Compound  Space group  Case  Functional  Remark  Computed band gap [eV]  measured
triclinic BaFeSe2O8  #2  -  hybrid DFT (HSE06)  -  2.8  -
cubic RhLiO2  #227  -  hybrid DFT (HSE06)  -  3.4  -
orthorhombic CuIrLa  #74  -  DFT (r2SCAN)  -  0.0  -
tetragonal ordered Sr4As2.5P0.5  #82  -  hybrid DFT (HSE06)  -  0.0  -
monoclinic Ti2Al2O7  #15  -  DFT (PBEsol)  -  3.5  -
rhombohedral OsFrF6  #166  -  hybrid DFT (HSE06)  -  3.7  -
tetragonal Cu4Pt5  #139  (1 0 0) face, film thickness 12.1 Å  hybrid DFT (HSE06)  -  0.0  -
LiNbPtHg  F-43m  -  HLE16  doubtful: the gap is so narrow that the bands may be crossed or inverted  0.1  -
monoclinic Al2Ga2GeSb2Te  #5  -  G0W0 with spin-orbit coupling  -  1.3  -
BaLa2Mn  R3m  -  optB88-vdW+SOC  -  0.0  -
rhombohedral BiCo2SbO6  #148  -  DFT (r2SCAN)  -  0.0  -
monoclinic SnAlBa2P  #11  -  hybrid DFT (HSE06)  -  0.5  -
BaGeReO6  P312  -  hybrid DFT (HSE06)  -  2.0  -
orthorhombic MnFr2Po2  #72  -  hybrid DFT (HSE06)  -  2.0  -
La2Pd4AgGe3  P-4m2  -  DFT (r2SCAN)  -  0.0  -
tetragonal ThNa2Cl6  #136  -  hybrid DFT (HSE06)  -  6.3  -
orthorhombic LiO2  #61  -  hybrid DFT (HSE06)  -  1.8  -
monoclinic Y6GeSi2S3  #12  -  DFT (r2SCAN)  -  0.0  -
TaRu2  P6422  -  rev-vdW-DF2  -  0.0  -
A15 AuNb3  -  (110) biaxial strain, ε = -0.5%  r²SCAN+SOC  -  0.0  unstrained AuNb3 (A15, Pm-3n): band gap = 0 eV (a metal, no gap)
C3Sb5As  R-3m  -  r²SCAN+rVV10  -  0.0  -
Ni6SnSe2  I4mm  -  hybrid DFT (HSE06)  -  0.0  -
chalcostibite CuSbS2  -  uniaxially strained by -0.8% along [010]  RS-DDH  -  1.6  CuSbS2 (Pnma): band gap = 1.5 eV (direct, p-type)
rhombohedral PtS  #167  -  hybrid DFT (HSE06)  -  1.8  PtS (P42/mmc): band gap = 0.64 eV (thermal gap)
hexagonal ZnLuLi  #189  -  vdW-DF-cx  -  0.0  -
monoclinic AsS  #12  -  r²SCAN+D3(BJ)  doubtful: it relaxed to a cell whose proportions differ from the given one's by over 8%  0.4  AsS (realgar, P21/c): band gap = 2.5 eV
Na2Ta2Se3S  P3m1  +2% biaxial strain in the (0001) plane, other dimensions held  hybrid DFT (HSE06)  -  0.9  -
tetragonal AgSb3Te4  #139  -  r²SCAN+rVV10  -  0.0  -
C8H4O6U  C2/c  -  hybrid DFT (HSE06)  -  3.5  -
monoclinic ordered CdSiAs0.5P1.5  #5  -  hybrid DFT (HSE06)  -  1.9  -
monoclinic Mn2Cu2O7  #15  -  hybrid DFT (HSE06)  -  2.5  -
tetragonal WBaSe4  #141  +2% biaxial strain in (001), no Poisson relaxation  DD-RSH-CAM  -  2.4  -